Formula & Symmetry & Case & Method & Remark & Result \\
\hline
MnIBr4 & C2/c & - & hybrid DFT (HSE06) & - & theoretical band gap in one spin channel 2.26 eV \\
SnSiC4As8 & P-43m & - & DFT (PBEsol) & - & mean atomic volume 77 Å3/atom \\
GaCr$_3$Nb$_2$ & R$\bar{3}$m, rhombohedral & - & DFT (r2SCAN) & - & absorptive part ε$_2$ of the interband dielectric function averaged from 800 to 2500 nm 53 \\
Fe$_4$MoV$_5$ & P4/mmm, tetragonal & - & DFT (r2SCAN) & - & plasma frequency 4.23 eV; Fermi velocity v$_F$ (rms) 3.58 ×10⁵ m/s; bulk resistivity × electron mean free path 10.6 ×10⁻¹⁶ Ω m²; minimum plasma energy ħω_p 3.22 eV; maximum plasma frequency 4.65 eV; figure of merit ρλ along the optimal transport axis 8.95 ×10⁻¹⁶ Ω m² \\
Fmmm Cs2P3(111) on P42/mnm GeO2(110) & - & - & r²SCAN+rVV10 & - & work of separation (WoS) 0.622 J m-2; shortest distance across the interface 2.96 Å; interface dipole (ID) -3.04 eV \\
In4BrCl3 & Pmn21 & - & r²SCAN+rVV10 & - & average QTAIM atomic volume of In 31.0 Å3; average QTAIM atomic volume of Br 33.0 Å3; average QTAIM atomic volume of Cl 28.4 Å3 \\
InPd$_3$Mg$_2$ & P$\bar{3}$m1, trigonal & - & DFT (r2SCAN) & metallic, and in good metals electrons carry most of the heat & bulk-to-shear modulus ratio 3.65; longitudinal wave velocity 4.39 km s⁻¹; transverse sound velocity 1.97 km s⁻¹; Debye sound velocity v$_D$ 2.22 km s⁻¹; Debye temperature T$_D$ 261 K; minimum lattice thermal conductivity κ$_{min}$ 0.72 W m⁻¹ K⁻¹ \\
Sn3Si7 & I-4m2 & at 1.5 GPa & PET-OMAD-S (machine-learned potential) & - & mean atomic volume 23 Å3/atom \\
InMg$_{16}$Ba$_2$ & R3m, rhombohedral & - & DFT (r2SCAN) & - & B$_0$ 33 GPa \\
Ho3Au3Sb4 & I-43d & - & DFT (r2SCAN) & - & mean on-site force constant Φ$_{ii}$ of Ho 80 N/m; mean on-site force constant Φ$_{ii}$ of Au 114 N/m; mean on-site force constant Φ$_{ii}$ of Sb 117 N/m \\
amorphous 44.2TiO$_2$-39.5ZrO$_2$-16.3Ta$_2$O$_5$ (mol%) & - & - & r²SCAN+rVV10 & a learned potential made the glass & specific heat capacity in the harmonic approximation at 500 K 0.514 kJ/(kg K); specific heat capacity in the harmonic approximation at 600 K 0.533 kJ/(kg K) \\
Ga$_5$IrU & P4/mmm, tetragonal & [100] axis strained uniaxially by +0.5% & hybrid DFT (HSE06) & - & density of states within about 0.2 eV of the Fermi energy 0.466 states/eV per atom; strain energy -1.564 meV per atom; tension-positive uniaxial stress 0.081 GPa \\
AlCuZr$_6$ & I4/mmm, tetragonal & - & DFT (r2SCAN) & - & abs(C$_Q$) for Al 3.54 MHz; highest Al NQR frequency 1.06 MHz \\
Al$_4$PtRh$_3$ & Pmmm, orthorhombic & under 6 GPa & MACE-MPA-0 (machine-learned potential) & - & lowest zone-centre optic mode frequency (negative when imaginary) 85.49 cm⁻¹ \\
PtK$_2$F$_6$ & P$\bar{3}$m1, trigonal & - & DFT (r2SCAN) & - & average electron effective mass 4.10 m0 \\
Dy12Ge5S28 & P1 & - & hybrid DFT (HSE06) & - & formation enthalpy -1.7 eV atom⁻¹ \\